DFT results

Task: estimate the r²SCAN+U result for ULa3O7 (space group Cmcm, #63).
Answer: effective DOS Nv (T = 300 K) 1.3e+21 cm⁻³, spacing between the uppermost valence band and the next one of like spin 0.00 eV and absolute energy difference between the majority- and minority-spin VBMs 1.05 eV

Q: What does r²SCAN+U give for TlIn2UI6 (space group R3)?
A: The effective DOS Nv (T = 300 K) is 2.4e+20 cm⁻³, the spacing between the uppermost valence band and the next one of like spin is 0.01 eV and the absolute energy difference between the majority- and minority-spin VBMs is 0.55 eV.